Simulation summary

hybrid DFT (HSE06) run on YAlSe₃ (space group P2₁/c, No. 14) finished: computed direct band gap = 2.80 eV, bandgap calculated with spin–orbit coupling (SOC) = 2.67 eV
DFT (r2SCAN) run on Rb₆Si₂O₇ (space group P2₁/c, No. 14) finished: computed direct band gap = 3.89 eV
hybrid DFT (HSE06) run on AgBOF₂ (space group P2₁/c, No. 14) finished: computed direct band gap = 4.28 eV, bandgap calculated with spin–orbit coupling (SOC) = 4.16 eV
hybrid DFT (HSE06) run on GeSiSe3 (space group C2/m) finished: computed direct band gap = 1.46 eV, bandgap calculated with spin–orbit coupling (SOC) = 1.42 eV
hybrid DFT (HSE06) run on KTlI2 (space group R-3m) finished: computed direct band gap = 3.75 eV, bandgap calculated with spin–orbit coupling (SOC) = 3.37 eV, computed Eg^dir (with SOC) = 3.37 eV
hybrid DFT (HSE06) run on Ca(OF₂)₂(PF₆)₂ (space group P1̄, No. 2) finished: computed direct band gap = 6.22 eV
hybrid DFT (HSE06) run on CsAgYCl₆ (space group C2, No. 5) finished: computed direct band gap = 1.73 eV
hybrid DFT (HSE06) run on Be(NO3)2 (space group I-42d) finished: computed direct band gap = 5.87 eV